compound & space group & method & remark & result \\
\hline
tetragonal ScFe$_5$Sn$_2$C$_2$ & I4/mmm & DFT (PBE) & not the ground state & net moment 9.01 μB per formula unit \\
hexagonal Mg$_2$Cu$_3$Ge & P6$_3$/mmc & DFT (r2SCAN) & - & total magnetic moment per formula unit 0.00 μB \\
monoclinic Ti$_2$V$_4$Al$_3$N$_3$ & C2/c & DFT (r2SCAN) & - & net moment 0.00 μB per formula unit \\
rhombohedral Cr$_3$FeSi$_4$ & R3 & LAK & doubtful; another spin order may be lower & net moment 5.93 μB per formula unit \\
tetragonal V$_4$Mo$_3$Al & P4/mmm & DFT (r2SCAN) & - & magnetic moment 0.00 μB per formula unit \\
LiNiO2 & P21/m & r2SCAN+U & - & magnetic moment 0.00 μB/formula unit \\
monoclinic Sc$_2$VPd$_3$ & P2/m & optB86b-vdW & another spin order may be lower & net magnetic moment 2.96 μB/formula unit \\
tetragonal LiMnVF$_6$ & P4$_2$nm & r2SCAN+U & - & net moment 0.00 μB per formula unit \\
tetragonal Fe$_5$Sb$_2$Te$_2$ & P4$_2$/m & DFT (r2SCAN) & - & net magnetic moment 13.04 μB per formula unit \\
hexagonal Ba$_3$Rh$_2$O$_9$ & P6$_3$/mmc & DFT (r2SCAN) & - & net magnetic moment per formula unit 0.00 μB \\
monoclinic NaNiCoO$_4$ & P2/m & DFT (r2SCAN) & - & net moment 0.00 μB per formula unit \\
tetragonal MnCo$_4$Ni$_3$ & P$\bar{4}$m2 & DFT (PBEsol) & another spin order may be lower & net magnetic moment per formula unit 10.81 μB \\
La3Ga4 & Immm & DFT (r2SCAN) & - & magnetic moment 0.00 μB/formula unit \\
Ca6Zr5TiF36 & P-3m1 & PBE0 & - & net moment per formula unit 0.00 μB \\
terbium iron garnet (Tb$_3$Fe$_5$O$_{12}$) & - & PBE0 & 4f moments left out & magnetic moment per formula unit 5.0 μB \\
cubic ScPt$_2$Ga & Fm$\bar{3}$m & DFT (PBE) & - & net moment 0.00 μB/formula unit \\
3R-AgCrO$_2$ & - & r2SCAN+U & - & total spin moment per formula unit 0.00 μB \\
CrVO5 & Cm & r2SCAN+U & the magnetic order is undecided & magnetic moment per formula unit 1.00 μB \\
monoclinic Pd$_{48}$GeP$_{15}$ & Cm & DFT (r2SCAN) & - & magnetic moment per formula unit 0.00 μB \\
rhombohedral MgZrO$_3$ & R$\bar{3}$ & r2SCAN+rVV10 & - & magnetic moment 0.00 μB/formula unit \\
monoclinic CoCu & P2/m & DFT (PBE) & another spin order may be lower & magnetic moment per formula unit 1.58 μB \\
hexagonal Hf$_5$Si$_3$ & P6$_3$/mcm & r2SCAN+rVV10 & - & total spin moment per formula unit 0.00 μB \\
HfTaCo & Fddd & DFT (PBE) & - & total spin moment per formula unit 0.00 μB \\
YInSe2 & R-3m & r2SCAN+rVV10 & - & net magnetic moment per formula unit 0.00 μB \\